Simulation summary

Formula & Space group & Theory & Convex hull distance ΔE_hull [meV atom⁻¹] & Cohesive energy Ec [eV/atom] & Fermi-level density of states [per eV per atom] & γ_band [mJ/(mol K²)] & D_calc [g cm⁻³] \\
\hline
In1 Ni6 Si1 & P4/mmm & r²SCAN & 39 & 4.61 & 0.49 & 9.28 & 8.92 \\